Simulation summary

r2SCAN + SOC run on TiRuF6 (R-3) finished: spin-orbit split-off energy = 0.21 eV, spin-splitting energy ΔE (VB) = 0.00 meV, α (VB spin splitting) = 0.00 eV Å, spin-orbit-induced spin splitting in the conduction band = 0.00 meV, conduction-band spin-splitting coefficient α = 0.00 eV Å
r2SCAN + SOC run on potassium lanthanum sulfide (KLaS2) (R-3m) finished: spin-orbit split-off energy = 0.11 eV, spin-splitting energy ΔE (VB) = 0.00 meV, α (VB spin splitting) = 0.00 eV Å, spin-orbit-induced spin splitting in the conduction band = 0.00 meV, conduction-band spin-splitting coefficient α = 0.00 eV Å
r2SCAN + SOC run on sulvanite Cu3NbS4 (P-43m) finished: spin-orbit split-off energy = 0.053 eV, spin-splitting energy ΔE (VB) = 0.00 meV, spin-orbit-induced spin splitting in the conduction band = 1 meV, conduction-band spin-splitting coefficient α = 0.06 eV Å
r2SCAN + SOC run on RbNbBr6 (F-43m) finished: spin-orbit split-off energy = 0.27 eV, spin-splitting energy ΔE (VB) = 0.00 meV, spin-orbit-induced spin splitting in the conduction band = 0.00 meV
r2SCAN + SOC run on NaCa2AsO (P4/mmm) finished: spin-orbit split-off energy = 0.23 eV, spin-splitting energy ΔE (VB) = 0.00 meV, α (VB spin splitting) = 0.00 eV Å, spin-orbit-induced spin splitting in the conduction band = 0.00 meV, conduction-band spin-splitting coefficient α = 0.00 eV Å
r2SCAN + SOC run on Rb2Hg2Te2S (C2/m) finished: spin-orbit split-off energy = 0.45 eV, spin-splitting energy ΔE (VB) = 0.00 meV, α (VB spin splitting) = 0.00 eV Å, spin-orbit-induced spin splitting in the conduction band = 0.00 meV, conduction-band spin-splitting coefficient α = 0.00 eV Å
r2SCAN + SOC run on YAgTe2 (P3m1) finished: spin-orbit split-off energy = 0.73 eV, spin-splitting energy ΔE (VB) = 0.00 meV, α (VB spin splitting) = 0.08 eV Å, spin-orbit-induced spin splitting in the conduction band = 0.00 meV, conduction-band spin-splitting coefficient α = 0.06 eV Å
r2SCAN + SOC run on Li2LaYSe4 (P2/m) finished: spin-orbit split-off energy = 0.40 eV, spin-splitting energy ΔE (VB) = 0.00 meV, α (VB spin splitting) = 0.00 eV Å, spin-orbit-induced spin splitting in the conduction band = 0.00 meV, conduction-band spin-splitting coefficient α = 0.00 eV Å